Simulation summary

- RhNi2Pt2 in C2/m: r²SCAN net magnetic moment μ 0.68 μB/atom
- NF3 in P63mc, (21-31) surface: r²SCAN+rVV10 surface energy γ 0.09 J/m2
- VHfTi2N4 in R3m: r²SCAN mean atomic volume 9.8 Å³/atom
- ZnCa2AsN in P21/m: r²SCAN mean atomic volume 19.6 Å³/atom
- BaCoZnGa2 in P4/mmm: r²SCAN maximum ρλ over the transport axes 40.2 ×10⁻¹⁶ Ω m², transport spin polarization P_t 40 %
- Fe3LaBa2O9 in P-3m1: r²SCAN+U C11 304 GPa, C12 100 GPa, C13 87.7 GPa, C33 310 GPa, C44 80.0 GPa, C14 17.0 GPa
- amorphous Al80Li20 oxide: r²SCAN+rVV10 (remark: a learned potential made the glass) constant-volume specific heat (harmonic approximation, 500 K) 1.10 J g⁻¹ K⁻¹, constant-volume specific heat (harmonic approximation, 600 K) 1.15 J g⁻¹ K⁻¹
- Pu2K4Br9 in P-3c1: r²SCAN+U onset of opposite-spin states below the top of the valence band 3.40 eV, width of the fully spin-polarized energy window above the CBM 1.60 eV